Compound; Symmetry; Functional; Remark; Result
AsH2K; C2; r2SCAN; -; magnetic moment 0.00 μB/formula unit
Cu4NaTe4; P-6m2; r2SCAN; -; magnetic moment 0.00 μB/formula unit
As4In5P; R3m; r2SCAN; -; total spin moment per formula unit 0.00 μB
BeCsS3V; P63/mmc; r2SCAN; -; net magnetic moment 0.00 μB/formula unit
CrMn4RbS8; Cm; PBEsol; another spin order may be lower; M_tot per f.u. 11.84 μ_B
LiPd2Tl; I4/mmm; r2SCAN; -; total magnetic moment 0.00 μB per formula unit
CrF6In2; C2/m; r²SCAN+U+rVV10; -; magnetic moment 0.00 μB per formula unit
Fe3Mn2Ni3Pt2; P4/mmm; PBEsol; "doubtful; another spin order may be lower"; magnetic moment per formula unit 4.56 μB